Cd2InSbO6 in R3 by HSE06 => unit-cell volume (hexagonal axes, 30 atoms) 377.0 Å³, volume per atom 12.57 Å³
Hf2ZnGa in I4/mmm by PBE => unit-cell volume 145.9 Å³, number of atoms in the cell 8, volume per atom 18.24 Å³